According to r2SCAN+rVV10, tetragonal MgZrBi2 in P4/mmm has a Zr 4d partial density of states at the Fermi level per eV per Zr atom of 1.05, a Bi 6s partial density of states at the Fermi level per eV per Bi atom of 0.031 and a Bi 6p partial density of states at the Fermi level per eV per Bi atom of 0.32.
According to revTPSS, orthorhombic BaPbZr2O6 in Amm2 has a theoretical E_g of 3.40 eV.